Within SevenNet-0 (machine-learned potential), HfTaTiN₃ in Imm2, orthorhombic is found to have a unit cell volume (Z = 2) of 129.1 Å³ and a volume per atom of 10.75 Å³.
Ta2O5 in Pbam was studied in MACE-MPA-0 (machine-learned potential) (remark: doubtful: it relaxed to a cell whose proportions differ from the given one's by over 8%), where its cell volume V (14 atoms) equals 243.2 Å³ and its volume per atom equals 17.37 Å³.
Within DFT-HSE06, M-fergusonite SmNbO₄ is found to have a cell volume V of 309.4 Å³ and a number of atoms in the cell of 24.
Within r2SCAN+rVV10, La2HfN2Te2 in I4/mmm is found to have a unit-cell volume (Z = 2) of 312.5 Å³.